{"formula": "ThTe2Br2", "sg": "P-1", "xc": "r2SCAN+D4", "unit-cell volume [Å³]": 371.9, "number of atoms in the cell": 10, "volume per atom [Å³]": 37.19}
{"formula": "P1 Se1 U1", "sg": "P4/nmm", "xc": "PBEsol+U", "cell volume [Å³]": 127.3, "number of atoms in the cell": 6}
{"formula": "Al2 S2 Se1", "sg": "Cc", "xc": "r²SCAN", "volume of the unit cell [Å³]": 458.6, "number of formula units Z": 4}
{"formula": "Cl4 Cu1 I2 Sr2", "sg": "I4/mmm", "xc": "PBE", "unit cell volume (18 atoms) [Å³]": 627.2}
{"formula": "Ga1 N4 Sb3", "sg": "P-43m", "xc": "AM05", "unit cell volume (Z = 1) [Å³]": 131.1}
{"formula": "F", "sg": "P63/m", "xc": "rVV10", "remark": "doubtful: two programs disagree under rVV10", "volume of the conventional unit cell [Å³]": 192.6, "number of atoms in the cell": 12, "volume per atom [Å³]": 16.05}
{"formula": "Ag1 Cl6 Te1", "sg": "C2/m", "xc": "r2SCAN+rVV10", "unit cell volume (Z = 2) [Å³]": 411.2}
{"formula": "Ag3 Ga1 In2 Pd3 Pt3", "sg": "Cmm2", "xc": "HSE06", "unit cell volume [Å³]": 393.4, "number of atoms in the cell": 24, "volume per atom [Å³]": 16.39}